DFT results

perovskite potassium copper fluoride (I4/mcm, #140) / PBE+D3 (remark: in its own antiferromagnetic order) / net magnetisation per formula unit 0.00 μB
TiMo2VTe8 (Pmm2) / r²SCAN+rVV10 (remark: another spin order may be lower) / net magnetisation per formula unit 0.79 μB